Crystal & Symmetry & Functional & Result \\
\hline
Zr3O3N2 & Cm & r²SCAN & Zr 4d PDOS per atom integrated over occupied states 1.9; occupied Zr 4d band center relative to the valence band maximum -3.31 eV; O 2p PDOS per atom integrated over occupied states 4.9; occupied O 2p band center relative to the valence band maximum -3.41 eV; N 2p PDOS per atom integrated over occupied states 4.2; occupied N 2p band center relative to the valence band maximum -1.72 eV \\
Sc2MnIr3Si4 (scandium manganese iridium silicide) & P-4m2 & r²SCAN & Si 3p PDOS per atom integrated over occupied states 2.9; EF-referenced center of mass of the occupied Si 3p partial DOS -4.23 eV \\
Ba2HgO3 (barium mercury oxide) & R-3m & r²SCAN & Ba 5p PDOS per atom integrated over occupied states 5.9; occupied Ba 5p band center relative to the valence band maximum -10.74 eV; Hg 5d PDOS per atom integrated over occupied states 9.6; occupied Hg 5d band center relative to the valence band maximum -6.58 eV; O 2p PDOS per atom integrated over occupied states 5.3; occupied O 2p band center relative to the valence band maximum -1.33 eV \\
intermetallic Sc6Pd5Sn & Cmmm & r²SCAN & Sc 3d PDOS per atom integrated over occupied states 1.8; EF-referenced center of mass of the occupied Sc 3d partial DOS -2.30 eV; Pd 4d PDOS per atom integrated over occupied states 9.3; EF-referenced center of mass of the occupied Pd 4d partial DOS -3.56 eV; Sn 5s PDOS per atom integrated over occupied states 1.4; EF-referenced center of mass of the occupied Sn 5s partial DOS -8.01 eV \\
FrPH4 & Cmcm & r²SCAN & P 3p PDOS per atom integrated over occupied states 4.0; occupied P 3p band center relative to the valence band maximum -2.22 eV; H 1s PDOS per atom integrated over occupied states 1.0; occupied H 1s band center relative to the valence band maximum -6.87 eV \\
HoMoO4F & P21/c & r²SCAN & Ho 5d PDOS per atom integrated over occupied states 1.1; occupied Ho 5d band center relative to the valence band maximum -3.01 eV; Mo 4d PDOS per atom integrated over occupied states 3.4; occupied Mo 4d band center relative to the valence band maximum -3.67 eV; O 2p PDOS per atom integrated over occupied states 4.7; occupied O 2p band center relative to the valence band maximum -1.94 eV \\
intermetallic CaScZn17 & R3m & r²SCAN & Sc 3d PDOS per atom integrated over occupied states 2.4; EF-referenced center of mass of the occupied Sc 3d partial DOS -1.53 eV; Zn 3d PDOS per atom integrated over occupied states 10; EF-referenced center of mass of the occupied Zn 3d partial DOS -7.82 eV \\
Sr2MgZrS5 & Cmc21 & r²SCAN & Zr 4d PDOS per atom integrated over occupied states 2.5; S 3p PDOS per atom integrated over occupied states 5.2; occupied S 3p band center relative to the valence band maximum -1.82 eV \\
CsPbAsS4 & P21 & r2SCAN+rVV10 & Cs 5p PDOS per atom integrated over occupied states 6.0; occupied Cs 5p band center relative to the valence band maximum -7.49 eV; Pb 6s PDOS per atom integrated over occupied states 2.0; occupied Pb 6s band center relative to the valence band maximum -6.41 eV; Pb 6p PDOS per atom integrated over occupied states 1.4; As 4s PDOS per atom integrated over occupied states 1.4 \\
LaGaOS2 & Pbcm & r²SCAN & Ga 4p PDOS per atom integrated over occupied states 1.1; occupied Ga 4p band center relative to the valence band maximum -4.89 eV; O 2p PDOS per atom integrated over occupied states 4.9; occupied O 2p band center relative to the valence band maximum -4.14 eV; S 3p PDOS per atom integrated over occupied states 4.6; occupied S 3p band center relative to the valence band maximum -2.21 eV \\
Zn2TaN3 (zinc tantalum nitride) & Cmc21 & r²SCAN & Zn 3d PDOS per atom integrated over occupied states 10; occupied Zn 3d band center relative to the valence band maximum -5.37 eV; Ta 5d PDOS per atom integrated over occupied states 2.8; occupied Ta 5d band center relative to the valence band maximum -3.39 eV; N 2p PDOS per atom integrated over occupied states 4.5; occupied N 2p band center relative to the valence band maximum -2.71 eV \\
LaB2O4F & Pbca & r²SCAN & O 2p PDOS per atom integrated over occupied states 4.8; occupied O 2p band center relative to the valence band maximum -2.61 eV; F 2p PDOS per atom integrated over occupied states 5.5; occupied F 2p band center relative to the valence band maximum -2.39 eV \\
HgBiSb & I4mm & r2SCAN+rVV10 & Sb 5s PDOS per atom integrated over occupied states 1.8; EF-referenced center of mass of the occupied Sb 5s partial DOS -9.05 eV; Sb 5p PDOS per atom integrated over occupied states 3.3; EF-referenced center of mass of the occupied Sb 5p partial DOS -2.88 eV \\
MnGaSe3 (manganese gallium selenide) & Pnma & r²SCAN & Mn 3d PDOS per atom integrated over occupied states 5.3; EF-referenced center of mass of the occupied Mn 3d partial DOS -3.49 eV; Ga 4s PDOS per atom integrated over occupied states 1.0; EF-referenced center of mass of the occupied Ga 4s partial DOS -7.74 eV; Ga 4p PDOS per atom integrated over occupied states 1.8; Se 4p PDOS per atom integrated over occupied states 4.6 \\
Cu2FeSiS4 & Pmn21 & r²SCAN & Cu 3d PDOS per atom integrated over occupied states 9.7; occupied Cu 3d band center relative to the valence band maximum -1.90 eV; Fe 3d PDOS per atom integrated over occupied states 6.4; occupied Fe 3d band center relative to the valence band maximum -2.93 eV; Si 3p PDOS per atom integrated over occupied states 2.2; S 3p PDOS per atom integrated over occupied states 4.8 \\
Ag2FeO4 & Fddd & r2SCAN+U & Ag 4d PDOS per atom integrated over occupied states 9.3; EF-referenced center of mass of the occupied Ag 4d partial DOS -3.87 eV; Fe 3d PDOS per atom integrated over occupied states 5.7; EF-referenced center of mass of the occupied Fe 3d partial DOS -5.59 eV; O 2p PDOS per atom integrated over occupied states 5.0; EF-referenced center of mass of the occupied O 2p partial DOS -3.32 eV \\
Ac4Ni3FeO12 (actinium nickel iron oxide) & P-1 & r2SCAN+U & Ac 5f PDOS per atom integrated over occupied states 0.4; EF-referenced center of mass of the occupied Ac 5f partial DOS -3.05 eV; O 2p PDOS per atom integrated over occupied states 4.9; EF-referenced center of mass of the occupied O 2p partial DOS -2.93 eV \\
CuNi2AsO6 & P1 & r2SCAN+U & As 4p PDOS per atom integrated over occupied states 1.1; occupied As 4p band center relative to the valence band maximum -6.12 eV; O 2p PDOS per atom integrated over occupied states 5.0; occupied O 2p band center relative to the valence band maximum -3.54 eV \\
intermetallic Co5Ir & Pmmn & r²SCAN & Co 3d PDOS per atom integrated over occupied states 7.7; EF-referenced center of mass of the occupied Co 3d partial DOS -2.96 eV; Ir 5d PDOS per atom integrated over occupied states 8.1; EF-referenced center of mass of the occupied Ir 5d partial DOS -3.65 eV \\
ZrTa5 & Cmmm & r²SCAN & Zr 4d PDOS per atom integrated over occupied states 3.2; EF-referenced center of mass of the occupied Zr 4d partial DOS -1.57 eV; Ta 5d PDOS per atom integrated over occupied states 4.0; EF-referenced center of mass of the occupied Ta 5d partial DOS -1.63 eV \\
La2MnFe2 & C2/m & r²SCAN & La 5d PDOS per atom integrated over occupied states 2.6; EF-referenced center of mass of the occupied La 5d partial DOS -1.66 eV; La 4f PDOS per atom integrated over occupied states 0.2; EF-referenced center of mass of the occupied La 4f partial DOS -1.18 eV; Mn 3d PDOS per atom integrated over occupied states 5.6; EF-referenced center of mass of the occupied Mn 3d partial DOS -2.60 eV \\
intermetallic Fe2IrGa & P4/mmm & r²SCAN & Ga 4p PDOS per atom integrated over occupied states 2.6; EF-referenced center of mass of the occupied Ga 4p partial DOS -4.45 eV \\
intermetallic LaAu2AlSn & P4/nmm & r²SCAN & Al 3p PDOS per atom integrated over occupied states 2.3; EF-referenced center of mass of the occupied Al 3p partial DOS -3.16 eV; Sn 5s PDOS per atom integrated over occupied states 1.5; EF-referenced center of mass of the occupied Sn 5s partial DOS -7.78 eV; Sn 5p PDOS per atom integrated over occupied states 3.0; EF-referenced center of mass of the occupied Sn 5p partial DOS -3.11 eV \\
intermetallic MgNi2Zn2 & P4/mbm & r²SCAN & Ni 3d PDOS per atom integrated over occupied states 9.1; EF-referenced center of mass of the occupied Ni 3d partial DOS -1.67 eV; Zn 3d PDOS per atom integrated over occupied states 10; EF-referenced center of mass of the occupied Zn 3d partial DOS -7.37 eV \\
Ca2ZrTiO6 (calcium zirconium titanium oxide) & P21/c & r²SCAN & Zr 4d PDOS per atom integrated over occupied states 1.8; occupied Zr 4d band center relative to the valence band maximum -2.75 eV; Ti 3d PDOS per atom integrated over occupied states 1.9; occupied Ti 3d band center relative to the valence band maximum -2.78 eV; O 2p PDOS per atom integrated over occupied states 5.1; occupied O 2p band center relative to the valence band maximum -1.68 eV \\
DyAuIn & P-62m & r²SCAN & Dy 5d PDOS per atom integrated over occupied states 2.1; EF-referenced center of mass of the occupied Dy 5d partial DOS -2.61 eV; Au 5d PDOS per atom integrated over occupied states 9.5; EF-referenced center of mass of the occupied Au 5d partial DOS -5.31 eV; In 5s PDOS per atom integrated over occupied states 1.2; EF-referenced center of mass of the occupied In 5s partial DOS -6.07 eV \\
CrH16C8O2Br2 & P-1 & r2SCAN+rVV10 & O 2p PDOS per atom integrated over occupied states 4.1; occupied O 2p band center relative to the valence band maximum -6.39 eV; Br 4p PDOS per atom integrated over occupied states 5.6; occupied Br 4p band center relative to the valence band maximum -3.23 eV \\
intermetallic Ag5Zn6Ga & Immm & r²SCAN & Ag 4d PDOS per atom integrated over occupied states 9.8; EF-referenced center of mass of the occupied Ag 4d partial DOS -5.53 eV; Zn 3d PDOS per atom integrated over occupied states 10; EF-referenced center of mass of the occupied Zn 3d partial DOS -7.96 eV; Ga 4s PDOS per atom integrated over occupied states 1.6; EF-referenced center of mass of the occupied Ga 4s partial DOS -6.61 eV \\
CsMgMnCl6 & C2 & r2SCAN+U+rVV10 & Cs 5p PDOS per atom integrated over occupied states 6.0; occupied Cs 5p band center relative to the valence band maximum -6.58 eV; Mn 3d PDOS per atom integrated over occupied states 5.0; occupied Mn 3d band center relative to the valence band maximum -3.76 eV; Cl 3p PDOS per atom integrated over occupied states 5.6; occupied Cl 3p band center relative to the valence band maximum -2.02 eV \\
intermetallic SrPtAl & Pbcm & r²SCAN & Pt 5d PDOS per atom integrated over occupied states 9.2; EF-referenced center of mass of the occupied Pt 5d partial DOS -3.54 eV; Al 3p PDOS per atom integrated over occupied states 2.4; EF-referenced center of mass of the occupied Al 3p partial DOS -3.13 eV \\
AgScSi2O6 & C2/c & r²SCAN & Ag 4d PDOS per atom integrated over occupied states 9.9; occupied Ag 4d band center relative to the valence band maximum -1.23 eV; Sc 3d PDOS per atom integrated over occupied states 1.2; occupied Sc 3d band center relative to the valence band maximum -3.89 eV; Si 3p PDOS per atom integrated over occupied states 0.9; occupied Si 3p band center relative to the valence band maximum -5.38 eV \\
Mg6AuIn & P-6m2 & r²SCAN & Au 5d PDOS per atom integrated over occupied states 9.8; EF-referenced center of mass of the occupied Au 5d partial DOS -4.95 eV; In 5s PDOS per atom integrated over occupied states 1.7; EF-referenced center of mass of the occupied In 5s partial DOS -6.02 eV; In 5p PDOS per atom integrated over occupied states 3.8; EF-referenced center of mass of the occupied In 5p partial DOS -2.82 eV \\